Compound, Space group, Case, Method, Remark, Result
orthorhombic perovskite GaHoO3, -, -, r2SCAN shifted to the HSE06 gap, -, refractive index n (λ → ∞) 1.97; high-frequency dielectric constant 3.88; refractive index n (λ = 589 nm) 2.00; static electronic birefringence 0.032; double refraction for 589 nm light 0.034; constringence 52
triclinic C26H36CoN2O14, No. 2, -, r2SCAN+rVV10, -, energy above the convex hull 146 meV/atom; cohesive energy 4.76 eV atom⁻¹; crystallographic density D_x 1.62 g/cc
bismuthinite (Bi2S3), -, strained +2.4% in shear between [010] and [100], rVV10, -, softest optical mode frequency at q = 0 (negative if unstable) 16.51 cm-1
cubic Ti4IrRh3Sb4 (titanium iridium rhodium antimonide), No. 215, -, r2SCAN, -, hole effective mass (harmonic mean over directions) 0.623 mₑ; Voigt–Reuss–Hill shear modulus 64.51 GPa; isotropic Young's modulus in the Voigt–Reuss–Hill (VRH) scheme 170.5 GPa; frequency of the highest optical mode at Γ in the computed cell 278.1 cm-1; formation energy referenced to the F-43m phases of TiRhSb and TiIrSb 0.373 meV/atom; Poisson's ratio (Hill) 0.321
orthorhombic Y-Sc-Pd compound YScPd, No. 62, -, r2SCAN, -, Drude plasma frequency 2.2 eV; Fermi-surface rms of the electron group velocity 0.21 ×10⁶ m/s; N_↑(E_F) + N_↓(E_F) 0.99 per eV per atom; electron–phonon mass-enhancement parameter λ 0.46; transport EPC parameter 0.46; energy below which phonons contribute 50% of the transport coupling constant λ_tr 11 meV
tetragonal Fe-Ga-Al compound FeGa4Al, No. 140, -, r2SCAN, -, unscreened free-electron (Drude) plasma energy 4.09 eV; lowest principal unscreened plasma frequency 3.61 eV; lowest plasmon excitation energy 14.94 eV; total solar absorptance of an opaque surface 38 %; T_lum (film thickness 10 nm) 13 %; bandwidth of hyperbolic dispersion 0.00 eV
tetragonal BaCu2P4 (barium copper phosphide), No. 139, -, PBEsol, -, "softest optical mode frequency at q = 0 (negative if unstable) 71.72 cm-1; phonon-limited basal-plane resistivity at 300 K 60.02 μΩ-cm; ρ_c (phonon-limited, 300 K) 96.00 μΩ-cm; electron-phonon coupling strength λ 0.536; 300 K electron mean free path 7.425 nm"
RbLi3Zn4F12, Im-3, -, r2SCAN, -, calculated bandgap 5.0 eV
chalcopyrite CuGaS2, I-42d, carriers: both, "a model fitted to full electron-phonon transport (PBEsol, on bands fitted to HSE06's, with spin-orbit coupling)", -, "highest direction-averaged hole power factor (PF), modeled by a fit to full matrix elements 12 μW/(cm K²)"
La2Ni4AlSi3, P-4m2, -, r2SCAN, -, Im ε_inter at ħω = 0.5 eV 89; Im ε_inter at ħω = 0.75 eV 39; Im ε_inter at ħω = 1 eV 23; Im ε_inter at ħω = 1.25 eV 17; Im ε_inter at ħω = 1.5 eV 14; Im ε_inter at ħω = 2 eV 14
cubic Sc2O3 (scandium oxide), No. 206, "migration of the Ti interstitial, bixbyite, net charge +4", HSE06, "r2SCAN's barrier changed by -0.44 eV from the smaller supercell to the larger, so it may not be converged in the cell's size; In r2SCAN a form with the displaced host atom further from the guest, or the host further rearranged, lies up to 0.1 eV below the lowest compact form", migration barrier in all three dimensions 1.58 eV
triclinic K2Mn(SO4)2·2H2O, No. 2, -, r2SCAN+U, -, mean Bader basin volume V_Bader of K 19.2 Å3; mean Bader basin volume V_Bader of Mn 10.2 Å3; mean Bader basin volume V_Bader of H 1.7 Å3; mean Bader basin volume V_Bader of S 3.6 Å3; mean Bader basin volume V_Bader of O 16.3 Å3
Na2Mn(SO4)2·4H2O, P21/c, -, r2SCAN+U, -, average on-site force constant of Na 47 N/m; average on-site force constant of Mn 152 N/m; average on-site force constant of H 261 N/m; average on-site force constant of S 1234 N/m; average on-site force constant of O 421 N/m
cubic Sn2Ag3Si3P6, No. 217, Ag monovacancy, DD-RSH-CAM, -, charge-state transition level (0/1-) referenced to the VBM 0.02 eV; charge-state transition level (0/1-) under the CBM 0.38 eV
InAlSeS2, Cmc21, -, r2SCAN+rVV10, -, vibrational free energy F_vib at T = 50 K 39 meV/atom; vibrational free energy F_vib at T = 100 K 36 meV/atom; vibrational free energy F_vib at T = 200 K 19 meV/atom; vibrational free energy F_vib at T = 298 K -8 meV/atom; vibrational free energy F_vib at T = 600 K -132 meV/atom; vibrational free energy F_vib at T = 1000 K -354 meV/atom
hexagonal ordered Cs2.5K0.5As, No. 187, -, LAK, doubtful: the gap is so narrow that the bands may be crossed or inverted, calculated bandgap 0.0 eV
monoclinic C9H7AgN2, No. 4, "H monovacancy, site 2a: 0.45 0.34 0.78", r2SCAN+rVV10 with HSE06 band edges, -, "ZPL position for hole capture by a center of charge -1 2.87 eV; relaxation energy E_rel (hole capture, initial charge -1) 0.52 eV; mean phonon energy E_ph for capture of a hole by the -1 charge state 109 meV; classical barrier for nonradiative hole capture in charge state -1 2.63 eV; peak emission energy E_em for hole capture at charge -1 (if radiative) 2.35 eV; photoluminescence linewidth at 300 K for recombination of a valence-band hole with the defect in charge state -1 0.57 eV"
8H-SiC, -, "Si monovacancy, 2b site (1/3, 2/3, 0.12), under the growth conditions most favorable for the defect", r2SCAN with HSE06 band edges, -, defect formation energy at the valence band maximum (q = -4) 17.20 eV
ScPdAu4, C2/m, -, PET-OMAD-S (machine-learned potential), -, formation energy per atom -0.5 eV atom⁻¹
tetragonal Au3BiSe4 (gold bismuth selenide), No. 121, -, LDA, -, "near-Fermi-level density of states (DOS, window half-width ≈ 0.2 eV) 0.561 states/eV per atom"
tetragonal LiMn2GaO4 (lithium manganese gallium oxide), No. 121, -, LDA+U, not the ground state, largest atomic spin magnetic moment 4.440 μ_B
orthorhombic Mg-Ir-Cu-Zn compound MgIrCuZn, No. 47, -, HSE06, doubtful: it includes the strain energy of another functional's geometry, formation energy per atom -0.3 eV atom⁻¹
Im-3m W(110) on F-43m BeS(110), -, -, r2SCAN+rVV10 with HSE06 band edges, this method failed a lab check: a barrier's change between two metals on one substrate, Schottky barrier Φ_n 1.27 eV; Schottky barrier Φ_p 2.81 eV
cubic GeF3, No. 225, -, r2SCAN, -, crystallographic density D_x 3.30 g/cc; E_compound − E_competing phases 34 meV/atom; cohesive energy 4.03 eV atom⁻¹